## Y2PtGa3 (Fmmm, No. 69)
DFT (r2SCAN) results
energy above the convex hull: 31 meV atom⁻¹
E_coh: 4.70 eV atom⁻¹
density of states at the Fermi energy: 0.39 per eV per atom
unrenormalised electronic heat capacity coefficient: 5.52 mJ/(mol K²)
crystallographic density D_x: 7.97 g/cm³
heat of formation with spin-orbit effects included: -0.952 eV atom⁻¹

## Th6C3N2H (C2/m)
DFT (r2SCAN) results
energy above the convex hull: 11 meV atom⁻¹
E_coh: 6.76 eV atom⁻¹
density of states at the Fermi energy: 0.42 per eV per atom
unrenormalised electronic heat capacity coefficient: 11.8 mJ/(mol K²)
crystallographic density D_x: 11.05 g/cm³
heat of formation with spin-orbit effects included: -0.898 eV atom⁻¹

## Cu2Cr3TaS8 (Pm)
DFT (r2SCAN) results
energy above the convex hull: 82 meV atom⁻¹
E_coh: 4.45 eV atom⁻¹
density of states at the Fermi energy: 0.17 per eV per atom
unrenormalised electronic heat capacity coefficient: 5.7 mJ/(mol K²)
crystallographic density D_x: 4.76 g/cm³
heat of formation with spin-orbit effects included: -0.889 eV atom⁻¹

## Sr2PtAlO6 (R-3m)
DFT (r2SCAN) results
energy above the convex hull: 41 meV atom⁻¹
E_coh: 5.29 eV atom⁻¹
density of states at the Fermi energy: 0.20 per eV per atom
unrenormalised electronic heat capacity coefficient: 4.8 mJ/(mol K²)
crystallographic density D_x: 6.70 g/cm³
heat of formation with spin-orbit effects included: -2.315 eV atom⁻¹

## CaRhN (P42/mmc, No. 131)
DFT (r2SCAN) results
energy above the convex hull: 0.0 meV atom⁻¹
E_coh: 4.82 eV atom⁻¹
density of states at the Fermi energy: 0.42 per eV per atom
unrenormalised electronic heat capacity coefficient: 2.97 mJ/(mol K²)
crystallographic density D_x: 5.39 g/cm³

## WMo (Imma, No. 74)
DFT (r2SCAN) results
energy above the convex hull: 0.0 meV atom⁻¹
E_coh: 6.80 eV atom⁻¹
density of states at the Fermi energy: 0.45 per eV per atom
unrenormalised electronic heat capacity coefficient: 2.10 mJ/(mol K²)
crystallographic density D_x: 14.73 g/cm³
heat of formation with spin-orbit effects included: 0.005 eV atom⁻¹

## Mo17O47 (P1, No. 1)
r2SCAN+U results
energy above the convex hull: 8 meV atom⁻¹
density of states at the Fermi energy: 0.06 per eV per atom
unrenormalised electronic heat capacity coefficient: 9.6 mJ/(mol K²)
crystallographic density D_x: 4.53 g/cm³

## Hf3VSe8 (R-3m, No. 166)
r2SCAN+rVV10 results
energy above the convex hull: 51 meV atom⁻¹
E_coh: 5.21 eV atom⁻¹
density of states at the Fermi energy: 0.26 per eV per atom
unrenormalised electronic heat capacity coefficient: 7.4 mJ/(mol K²)
crystallographic density D_x: 6.80 g/cm³
heat of formation with spin-orbit effects included: -1.324 eV atom⁻¹

## BaErMn2O5 (P4/nmm)
r2SCAN+U results
energy above the convex hull: 0.0 meV atom⁻¹
density of states at the Fermi energy: 0.07 per eV per atom
unrenormalised electronic heat capacity coefficient: 1.44 mJ/(mol K²)
crystallographic density D_x: 7.05 g/cm³
M_tot (excl. 4f): 0.00 μB per formula unit

## ZrTi2Co3 (P4/mmm, No. 123)
DFT (r2SCAN) results
energy above the convex hull: 24 meV atom⁻¹
E_coh: 5.23 eV atom⁻¹
density of states at the Fermi energy: 0.54 per eV per atom
unrenormalised electronic heat capacity coefficient: 7.68 mJ/(mol K²)
crystallographic density D_x: 7.02 g/cm³

## CaMgPt2P2 (Pmc21, No. 26)
DFT (r2SCAN) results
energy above the convex hull: 2 meV atom⁻¹
E_coh: 4.73 eV atom⁻¹
density of states at the Fermi energy: 0.16 per eV per atom
unrenormalised electronic heat capacity coefficient: 2.34 mJ/(mol K²)
crystallographic density D_x: 7.82 g/cm³
heat of formation with spin-orbit effects included: -1.060 eV atom⁻¹

## CrCoP2 (Pmc21, No. 26)
DFT (r2SCAN) results
energy above the convex hull: 33 meV atom⁻¹
E_coh: 4.26 eV atom⁻¹
density of states at the Fermi energy: 0.37 per eV per atom
unrenormalised electronic heat capacity coefficient: 3.48 mJ/(mol K²)
crystallographic density D_x: 5.99 g/cm³